Q: What does PBEsol+DMFT give for Ti<sub>2</sub>NbCu<sub>6</sub> (P6/mmm) (at 4.5 GPa)?
A: The electronic specific heat coefficient is 11.331 mJ/(mol K²).

Q: What does PBEsol+DMFT give for a (001)-oriented TaV<sub>2</sub>Ge<sub>6</sub> surface (C222) (6.6 Å film)?
A: The electronic specific heat coefficient is 74.043 mJ/(mol K²).

Task: estimate the PBEsol+DMFT result for ZrCr<sub>3</sub>Mo<sub>3</sub>P<sub>4</sub> (P-6m2).
Answer: electronic specific heat coefficient 31.24 mJ/(mol K²)

Q: What does PBEsol+DMFT give for V<sub>4</sub>ZrS<sub>10</sub> (P-3m1) (-2% biaxial strain in the (0001) plane)?
A: The electronic specific heat coefficient is 50.76 mJ/(mol K²).

Task: estimate the PBEsol+DMFT result for Ti<sub>6</sub>Fe<sub>2</sub>Co<sub>3</sub>Ir (I4mm).
Answer: electronic specific heat coefficient 52.30 mJ/(mol K²)

Task: estimate the PBEsol+DMFT result for TiAgGa (P6<sub>3</sub>/mmc) (+0.5% biaxial strain in the (0001) plane).
Answer: electronic specific heat coefficient 10.524 mJ/(mol K²)

Q: What does PBEsol+DMFT give for the (10-10) surface of CoAl5 (P-3m1) (4.9 Å film)?
A: The electronic specific heat coefficient is 18.096 mJ/(mol K²).

Q: What does PBEsol+DMFT give for Zr<sub>2</sub>Ta<sub>3</sub>NbN<sub>2</sub> (P4mm)?
A: The electronic specific heat coefficient is 10.728 mJ/(mol K²).